crystal	symmetry	theory	result
trigonal NaAgGeF6	P-31c, no. 163	r²SCAN shifted to the HSE06 gap	refractive index at long wavelengths 1.45; electronic permittivity 2.09; refractive index at 589 nm 1.46; birefringence at long wavelengths 0.006; birefringence at 589 nm 0.006; Abbe number 72
rhombohedral RbGa(SeO3)(SeO4)	R-3m, no. 166	r²SCAN shifted to the HSE06 gap	refractive index at long wavelengths 1.71; electronic permittivity 2.93; refractive index at 589 nm 1.73; birefringence at long wavelengths 0.064; birefringence at 589 nm 0.069; Abbe number 46
monoclinic Na2CeYSe4	P2/m, no. 10	r²SCAN+rVV10 shifted to the HSE06 gap	refractive index at long wavelengths 2.17; electronic permittivity 4.70; refractive index at 589 nm 2.24; birefringence at long wavelengths 0.105; birefringence at 589 nm 0.125; Abbe number 20
Rb2Ag2TiSe4	C222	r²SCAN+rVV10 shifted to the HSE06 gap	refractive index at long wavelengths 2.34; electronic permittivity 5.49; refractive index at 589 nm 2.57; birefringence at long wavelengths 0.032; birefringence at 589 nm 0.037; onset of direct absorption at 1 per μm 2.62 eV